Calculated properties

compound & space group & method & result \\
\hline
KMnP (potassium manganese phosphide) & P4/nmm & r²SCAN and HSE06 & electronic part of the relative permittivity (ε$_{el}$) 6.35; ionic part of the relative permittivity 3.27; refractive index 2.52; linear birefringence 0.426; normal-incidence reflectivity from ε$_∞$ 0.186; electronic dipole polarizability 10.4 Å³ per formula unit \\
CdNi$_2$TeO$_6$ & R3 & HSE06, on the structure from r²SCAN+U & electronic part of the relative permittivity (ε$_{el}$) 4.22 \\
BaAu2SnSe4 & I222 & r²SCAN and r²SCAN+rVV10 & electronic part of the relative permittivity (ε$_{el}$) 7.44; ionic part of the relative permittivity 5.38; refractive index 2.73; linear birefringence 0.434; normal-incidence reflectivity from ε$_∞$ 0.215; electronic dipole polarizability 37.5 Å³ per formula unit \\
SrTm$_2$O$_4$ (strontium thulium oxide) & Pnma & HSE06 & electronic part of the relative permittivity (ε$_{el}$) 3.65; refractive index 1.91; linear birefringence 0.042; normal-incidence reflectivity from ε$_∞$ 0.098; electronic dipole polarizability 11.0 Å³ per formula unit \\